Computed values

formula & case & method & remark & result \\
\hline
CoSi contact on Si(111), with P segregation & - & r2SCAN with HSE06 band edges & this method failed its lab check & electron barrier 0.20 eV; hole barrier 0.92 eV \\
CoSi$_2$(111) deposited on Mg$_2$Si(111) & - & r2SCAN+rVV10 with HSE06 band edges & this method failed a lab check: a barrier's change between two metals on one substrate & electron barrier -0.0161 eV; hole barrier 0.554 eV \\
Si→N substitution at the PtSi(001)/Si(001) junction interface & 0.84×10¹⁴ cm⁻² & HSE06 & another sort of site lies lower; the Fermi level reaches a band edge; this method puts another site lower; an idealized interface; the same calculation in r2SCAN failed its lab check & electron barrier 1.13 eV; hole barrier 0.02 eV \\
HfGe contact on Ge(110) & - & r2SCAN with HSE06 band edges & - & electron barrier 0.635 eV; hole barrier 0.0174 eV \\
Cu(111)/bixbyite-type In$_2$O$_3$(110) & - & r2SCAN+rVV10 with HSE06 band edges & - & electron barrier 0.01 eV \\
Ir contact on InAs(001) & - & r2SCAN with HSE06 band edges & this method failed a lab check: a barrier's change between two contacts on one III–V crystal; this method failed a lab check: a barrier's change between two nitrides or other such compounds on Si or Ge & electron barrier -0.143 eV; hole barrier 0.393 eV \\
Sb(0001)/BaF$_2$(111) & - & r2SCAN+rVV10 with HSE06 band edges & - & electron barrier 4.20 eV \\
Co$_2$Si contact on β-Ga$_2$O$_3$(001) & - & r2SCAN with HSE06 band edges & this method failed its lab check & electron barrier 0.38 eV; hole barrier 3.80 eV \\
P63/mmc Ho(0001) on P63/mmc WS2(0001) & - & r2SCAN+rVV10 with HSE06 band edges & this method failed a lab check: a barrier's change between two metals on one substrate; 4f levels left out & electron barrier 0.55 eV; hole barrier 0.95 eV \\
TiSi(001) deposited on UN$_2$(111) & - & r2SCAN+rVV10 with HSE06 band edges & this method failed a lab check: a barrier's change between two metals on one substrate & electron barrier 0.20 eV; hole barrier 1.14 eV \\
HfAl$_3$ contact on InGaP$_2$(110) & - & r2SCAN with HSE06 band edges & this method failed its lab check & electron barrier 0.76 eV; hole barrier 0.97 eV \\
CuAl$_2$(101) deposited on Cu$_2$CdSnTe$_4$(103) & - & r2SCAN+rVV10 with HSE06 band edges & this method failed a lab check: a barrier's change between two metals on one substrate & electron barrier 0.22 eV; hole barrier 0.29 eV \\
Co$_2$MnGe(110) deposited on CuAlSe$_2$(110) & - & r2SCAN+rVV10 with HSE06 band edges & this method failed a lab check: a barrier's change between two metals on one substrate & electron barrier 0.452 eV; hole barrier 1.86 eV \\
Re(0001) on BeAl2O4(100) (olivine structure) & - & r2SCAN+rVV10 with HSE06 band edges & - & electron barrier 4.74 eV \\
Cu(111) deposited on MgPSe$_3$(0001) & - & r2SCAN+rVV10 with HSE06 band edges & this method failed a lab check: a barrier's change between two metals on one substrate & electron barrier 1.51 eV; hole barrier 1.49 eV \\
V$_2$C contact on N-terminated diamond(001) & - & r2SCAN with HSE06 band edges & this method failed its lab check & electron barrier 3.41 eV; hole barrier 1.88 eV \\
Pb(111) on HfO2(001) (baddeleyite structure) & - & r2SCAN+rVV10 with HSE06 band edges & - & electron barrier 1.51 eV \\
LaMg$_3$(110) deposited on CaF$_2$(110) & - & r2SCAN+rVV10 with HSE06 band edges & this method failed a lab check: a barrier's change between two metals on one substrate & electron barrier 2.47 eV; hole barrier 7.02 eV \\
NiAl(110) deposited on CaZrO$_3$(001) & - & r2SCAN+rVV10 with HSE06 band edges & this method failed a lab check: a barrier's change between two metals on one substrate & electron barrier 1.81 eV; hole barrier 3.82 eV \\
Rh(001)/CaWO$_4$(112) & - & r2SCAN+rVV10 with HSE06 band edges & - & electron barrier 1.68 eV \\
MoC(11-20) deposited on B(10-11) & - & r2SCAN+rVV10 with HSE06 band edges & this method failed a lab check: a barrier's change between two metals on one substrate & electron barrier 1.30 eV; hole barrier 0.757 eV \\
Bi$_3$Se$_4$(0001) deposited on BiOF(001) & - & r2SCAN+rVV10 with HSE06 band edges & this method failed a lab check: a barrier's change between two metals on one substrate & electron barrier 1.75 eV; hole barrier 2.46 eV \\
CaGe$_2$ contact on AlN(0001) & - & r2SCAN with HSE06 band edges & this method failed its lab check & electron barrier 2.02 eV; hole barrier 3.58 eV \\
tetragonal YSi$_2$(001) deposited on CuScO$_2$(11-20) & - & r2SCAN+rVV10 with HSE06 band edges & this method failed a lab check: a barrier's change between two metals on one substrate & electron barrier 1.32 eV; hole barrier 2.33 eV \\